* Cu<sub>3</sub>RuO<sub>4</sub> (space group P2/m): DFT-r2SCAN cell volume (8 atoms) 91.84 Å³
* Cs<sub>2</sub>RbAl<sub>2</sub>AsSe<sub>3</sub> (space group Pnma): r²SCAN+rVV10 cell volume (Z = 4) 1181 Å³
* ScNbSi<sub>2</sub> (space group Pmn2<sub>1</sub>): DFT-PBEsol cell volume 129.0 Å³, number of formula units Z 2
* Ag<sub>2</sub>SiAs<sub>2</sub> (space group I-42d): DFT-r2SCAN cell volume 412.0 Å³, number of atoms in the cell 20
* Tl<sub>2</sub>CdGeTe<sub>4</sub> (space group I-42m): r²SCAN+rVV10 cell volume 506.2 Å³, number of atoms in the cell 16
* Pd4Ag3 (space group I4/mmm): DFT-r2SCAN cell volume (Z = 2) 221.8 Å³, volume per atom 15.84 Å³
* L10 AuCu (space group P4/mmm): AM05 cell volume (Z = 1) 28.33 Å³, volume per atom 14.17 Å³
* NbMn (space group Pm-3m): DFT-r2SCAN cell volume 28.40 Å³, number of atoms in the cell 2